{"compound": "Ba2LaInSe5", "space_group": "#36", "method": "r2SCAN+rVV10", "cell volume V (Z = 4) [Å³]": 1112}
{"compound": "RbCdSb", "space_group": "#187", "method": "r2SCAN+rVV10", "cell volume V [Å³]": 110.5, "number of formula units Z": 1}
{"compound": "Li2RhO2F", "space_group": "#164", "method": "DFT (r2SCAN)", "cell volume V (Z = 1) [Å³]": 54.31}
{"compound": "TiNBr", "space_group": "Pmmn", "method": "DFT (PBE)", "cell volume V [Å³]": 126.7, "number of formula units Z": 2, "volume per atom [Å³]": 21.12}
{"compound": "TiSiO4", "space_group": "#65", "method": "DFT (PBE)", "cell volume V (12 atoms) [Å³]": 112.4}
{"compound": "ScVB2O6", "space_group": "#148", "method": "DFT (r2SCAN)", "cell volume V (hexagonal axes) [Å³]": 284.8, "number of formula units Z": 3}
{"compound": "Cu2TeS2", "space_group": "#12", "method": "r2SCAN+rVV10", "cell volume V (Z = 2) [Å³]": 180.1}
{"compound": "Sc6Au4AlIn", "space_group": "#139", "method": "DFT (r2SCAN)", "cell volume V [Å³]": 478.4, "number of formula units Z": 2}
{"compound": "Bi2Sn3P6", "space_group": "R3m", "method": "DFT (r2SCAN)", "cell volume V (hexagonal axes, Z = 3) [Å³]": 746.6}
{"compound": "alpha-Sr", "method": "rev-vdW-DF2", "cell volume V [Å³]": 209.3, "number of atoms in the cell": 4}
{"compound": "Ba4Sn2As5", "space_group": "#10", "method": "PET-OMat-S (machine-learned potential)", "cell volume V (11 atoms) [Å³]": 359.0}
{"compound": "BiSbSeTe2", "space_group": "#10", "method": "PBE+D3(BJ)", "cell volume V (Z = 2) [Å³]": 305.6}
{"compound": "Cd2Sn2AsP3", "space_group": "#5", "method": "DFT (r2SCAN)", "cell volume V [Å³]": 419.0, "number of atoms in the cell": 16}
{"compound": "SrMgS2", "space_group": "P4/mmm", "method": "DFT (PBEsol)", "cell volume V [Å³]": 90.88, "number of formula units Z": 1}
{"compound": "In2PAs", "space_group": "C2/m", "method": "PET-OMat-S (machine-learned potential)", "cell volume V [Å³]": 179.7, "number of formula units Z": 2, "volume per atom [Å³]": 22.47}
{"compound": "Cs2PtHfTe4", "space_group": "#10", "method": "DFT (r2SCAN)", "cell volume V (Z = 1) [Å³]": 299.8}
{"compound": "TaCu3", "space_group": "#225", "method": "DFT (PBEsol)", "cell volume V [Å³]": 207.6, "number of atoms in the cell": 16, "volume per atom [Å³]": 12.98}
{"compound": "C4MnNS5", "space_group": "#15", "method": "rVV10", "cell volume V [Å³]": 970.0, "number of atoms in the cell": 44}
{"compound": "Sn3P2", "space_group": "#224", "method": "DFT (PBEsol)", "cell volume V (Z = 2) [Å³]": 275.1}
{"compound": "GaTiTaO6", "space_group": "#102", "method": "DFT (r2SCAN)", "cell volume V (Z = 2) [Å³]": 192.2}
{"compound": "InSn3", "space_group": "I4/mmm", "method": "PET-OMat-S (machine-learned potential)", "cell volume V [Å³]": 222.1, "number of atoms in the cell": 8}
{"compound": "NbP", "space_group": "#109", "method": "DFT (PBE)", "cell volume V (Z = 4) [Å³]": 127.8}
{"compound": "Sr3Ca2Pb3", "space_group": "P63/mcm", "method": "DFT (r2SCAN)", "cell volume V (Z = 2) [Å³]": 590.1}
{"compound": "Ta3V2C5", "space_group": "#139", "method": "PET-OMAD-S (machine-learned potential)", "cell volume V [Å³]": 204.3, "number of atoms in the cell": 20, "volume per atom [Å³]": 10.22}
{"compound": "PdAu6Ga", "space_group": "#139", "method": "HISS+SOC", "cell volume V (Z = 2) [Å³]": 267.1}
{"compound": "LaPt2Cu2", "space_group": "#123", "method": "HISS", "cell volume V (5 atoms) [Å³]": 93.67}
{"compound": "Ni3Pt4Al", "space_group": "#139", "method": "DFT (r2SCAN)", "cell volume V (Z = 2) [Å³]": 213.6}
{"compound": "Y3Pt", "space_group": "#62", "method": "DFT (r2SCAN)", "cell volume V [Å³]": 449.3, "number of atoms in the cell": 16, "volume per atom [Å³]": 28.08}
{"compound": "Na2Ta2SeS3", "space_group": "#156", "method": "PET-OMat-S (machine-learned potential)", "cell volume V (8 atoms) [Å³]": 148.8, "volume per atom [Å³]": 18.60}
{"compound": "MgRh2Cd", "space_group": "#225", "method": "DFT (r2SCAN)", "cell volume V (16 atoms) [Å³]": 249.8, "volume per atom [Å³]": 15.61}
{"compound": "antifluorite Rb2Te", "space_group": "Fm-3m", "method": "DFT (LDA)", "cell volume V [Å³]": 562.7, "number of formula units Z": 4}
{"compound": "Sr2Zn3Al", "space_group": "#187", "method": "DFT (PBEsol)", "cell volume V [Å³]": 147.7, "number of atoms in the cell": 6}